| crystal | space group | case | functional | remark | result |
|---|---|---|---|---|---|
| yttrium copper zirconium sulfide YCuZrS4 | Imma, no. 74 | - | r²SCAN | - | shear modulus G 34.9 GPa; modulus of elasticity in tension 90.6 GPa; Poisson ratio (ν) 0.30; crystal density 4.06 g cm⁻³; bulk modulus of elasticity 74.5 GPa; universal anisotropy 0.21 |
| MgMn5Ti(PO4)6 | P1, no. 1 | - | HSE06 | - | calculated min. direct gap 2.58 eV |
| cesium potassium oxide Cs3KO | P6_3/mmc, no. 194 | (10-10) surface | r²SCAN | perhaps lowered by a distortion | surface formation energy 0.01 J/m² |
| BaMg3GeN4 | P-1 | - | r²SCAN | - | formation enthalpy -0.87 eV per atom |
| intermetallic Ru7Rh2Ni | P3m1, no. 156 | - | HSE06 | - | calculated band gap 0.00 eV |
| La6BiAs2S3 | C2/m, no. 12 | - | r²SCAN+rVV10 | - | hyperbolic window width 0.00 eV; mean ε2 over 800–2500 nm (interband only, no Drude term) 4.5 |
| Ti3B4C | P63/mmc | - | r²SCAN | - | crystal density 4.62 g cm⁻³; energy relative to the most stable decomposition products 9 meV per atom; E_coh per atom 6.88 eV per atom; electronic DOS g(EF) 0.12 per eV per atom |
| Sc2(SeO3)3 | P6_3/m, no. 176 | - | r²SCAN | - | largest ωLO among the polar modes 945 cm^-1 |
| cesium sodium iron fluoride Cs2NaFeF6 | Fm-3m, no. 225 | - | HSE06 | - | calculated min. direct gap 5.31 eV |
| intermetallic Ag3Au8Zn2 | Cmmm, no. 65 | - | r²SCAN | - | color coordinate L* 91; CIE a* -4; CIELAB b* (+ yellow, − blue) 13; C* (CIELAB color) 13 |
| vertical LaOBr/HfSe3 heterostructure of monolayers | - | - | r²SCAN+rVV10 with HSE06 band edges | this method failed a lab check: barrier for holes | barrier height for holes going from HfSe3 to LaOBr 2.23 eV |
| thallium holmium thulium selenide Tl3Ho2TmSe6 | C2/m, no. 12 | - | r²SCAN+rVV10 | 4f levels left out | E_above_hull 0.0 meV per atom; crystal density 7.84 g cm⁻³; energy of formation including the spin-orbit interaction -1.568 eV per atom |
| intermetallic Hf2ZrAu4Sn4 | I-42m, no. 121 | Sn-119 Moessbauer spectrometry | r²SCAN | - | average isomer shift relative to CaSnO3 or SnO2 1.67 mm/s |
| BeIn2SnAs2P2 | C2, no. 5 | P = 1 GPa | PET-OMat-S (machine-learned potential) | without LO-TO splitting | highest phonon wavenumber at q = 0 (without LO–TO splitting) 534 cm^-1 |
| Ba2HFCl2 | P-4m2 | - | HSE12 | - | calculated band gap 5.43 eV |
| lanthanum yttrium arsenide LaY5As6 | C2/m, no. 12 | - | PET-MAD-S 1.6 (machine-learned potential) | - | polycrystalline shear modulus in the Voigt-Reuss-Hill approximation 51.66 GPa; Hill-averaged Young's modulus 124.8 GPa; νH 0.208; longitudinal sound velocity vl (polycrystalline) 4.995 km s⁻¹; transverse elastic wave velocity in the polycrystal 3.033 km s⁻¹; θD from elastic constants 339.2 K |
| Na6FeS4 | P63mc | - | r²SCAN | - | total magnetic moment per atom 0.00 μB/atom |
| C14H9ClF2O2S | P-1, no. 2 | - | r²SCAN + SOC | - | spin-splitting energy ΔE (VB) 0.00 meV; spin-splitting parameter α of the valence band 0.00 eV Å; conduction-electron spin splitting 0.00 meV; conduction-band spin-splitting coefficient α 0.00 eV Å |
| gadolinium magnesium aluminum sulfide Gd3MgAlS7 | P6_3, no. 173 | - | r²SCAN | - | rms vibrational amplitude of gadolinium in the c direction at 298 K 0.091 Å; root-mean-square displacement of gadolinium perpendicular to the c axis at 298 K 0.090 Å; rms vibrational amplitude of magnesium in the c direction at 298 K 0.085 Å; root-mean-square displacement of magnesium perpendicular to the c axis at 298 K 0.091 Å; rms vibrational amplitude of aluminum in the c direction at 298 K 0.076 Å; root-mean-square displacement of aluminum perpendicular to the c axis at 298 K 0.092 Å |
| lanthanum vanadium oxide LaVO4 | P4/nbm, no. 125 | temp. 300 K | r²SCAN | - | phonon thermal conductivity in the a direction inside one 100 nm grain 4.6 W m-1 K-1; lattice thermal conductivity along the b axis within a single 100 nm grain 4.6 W m-1 K-1; lattice thermal conductivity κL of an individual 100 nm crystallite along the c axis 4.8 W m-1 K-1 |
| (001) intermetallic VMo2 surface | P2_1/m, no. 11 | t_film = 14.9 Å | rMS-RPBEl | doubtful: it includes the strain energy of another functional's geometry | surface formation energy 2.97 J/m² |
| BiSiTe3 | R-3, no. 148 | substitutional As impurity at the Te site | HSE06 | - | trap level Et − Ev (0/−1) 0.02 eV; trap depth Ec − Et (0/−1) 1.22 eV |
| MgCd2ZnSe4 | R3m | - | PBEsol | without LO-TO splitting | highest phonon wavenumber at q = 0 (without LO–TO splitting) 301 cm^-1 |
| Sr2La2CuMnO8 | Pmmm | - | r²SCAN+U | - | DOS at EF 0.060 per eV per atom |
| Cu2ZnSiTeS3 | Cm, no. 8 | Si monovacancy, Δμ at the growth limit of lowest defect ΔHf | r²SCAN with HSE06 band edges | further charges may be stable | formation energy at the VBM for charge state +2 2.64 eV; formation energy at the VBM for charge state +1 2.92 eV; formation energy at the VBM for charge state 0 3.49 eV; formation energy at the VBM for charge state -3 6.16 eV; formation energy at the VBM for charge state -4 8.15 eV |
| Rb3OBr | Pnma, no. 62 | - | r²SCAN+rVV10 | - | electron effective mass along a 0.36 m0; electron effective mass along [001] 0.37 m0; electron effective mass along b 0.39 m0 |
| TaIrCu2 | I4/mmm | - | PBEsol+SOC | - | calculated band gap 0.00 eV |
| Dy2ZnS4 | Pnma | Ni on Zn's site, in the growth that favours it most | r²SCAN with HSE06 band edges | - | defect formation energy at mid-gap 0.34 eV |
| K2Cd(SeCN)4·2H2O | C2/c, no. 15 | - | r²SCAN+rVV10 | - | isochoric specific heat capacity (298 K) 0.579 J g⁻¹ K⁻¹ |
| CoNi2Cu | P4/mmm | - | r²SCAN | - | C11 353 GPa; C12 71.3 GPa; C13 168 GPa; C33 278 GPa; C44 133 GPa; C66 39.4 GPa |
| MgCd2Sn2Se5 | R-3m | - | r²SCAN | - | unit-cell edge length a 4.089 Å; lattice parameter c 50.20 Å; crystal density 6.039 g cm⁻³; mean nearest-neighbour distance 2.875 Å |
| strontium iron rhodium phosphide SrFeRhP2 | I-4m2, no. 119 | - | MACE-MPA-0 (machine-learned potential) | - | K0 83 GPa |